ScRhAu2 in P4/mmm
functional: DFT-LDA
density of electronic states g(E) within roughly 0.2 eV on either side of the Fermi level: 0.167 states/eV per atom

Zr6CoBi2 in P-62m
functional: r2SCAN meta-GGA
net magnetization: 0.00 μB/atom

TiRhCu2 in I4/mmm
functional: PET-OMAD-S (machine-learned potential)
arithmetic mean of the Voigt and Reuss shear moduli: 73.22 GPa
Hill-averaged Young's modulus: 192.8 GPa
C11: 252.7 GPa
C12: 173.5 GPa
C13: 123.9 GPa
C33: 241.0 GPa

LaRu2SiP in I4mm
functional: r2SCAN meta-GGA
plasma frequency: 4.01 eV
root-mean-square Fermi velocity: 4.70 ×10⁵ m/s
electrical resistivity times electron MFP: 16.5 ×10⁻¹⁶ Ω m²
minimum unscreened plasma frequency: 3.26 eV
max. plasma freq.: 5.20 eV
ρλ product along the best axis: 10.5 ×10⁻¹⁶ Ω m²

Ca2Ni4SbAs3 in P-4m2
functional: r2SCAN meta-GGA
mean atomic volume: 17.1 Å³/atom

ZrSeS on Sb2Te3
functional: HSE06 with r²SCAN's spin-orbit shift
calculated bandgap of Sb2Te3: 0.718 eV
calculated bandgap of ZrSeS: 1.376 eV

Hf2GaAl3 in R-3m, neutral antisite Al on the Ga sublattice, simulation box of 24 atoms
functional: r²SCAN+SOC
density of electronic states g(E) within roughly 0.4 eV on either side of the Fermi level: 0.315 states/eV per atom

Sr3CoTa2O9 in P-3m1
functional: r²SCAN+U
modulus of elasticity in shear: 77.3 GPa
elastic modulus: 200 GPa
Poisson ratio: 0.29
D_calc: 7.08 g/cc
incompressibility K: 160 GPa
A^U: 0.04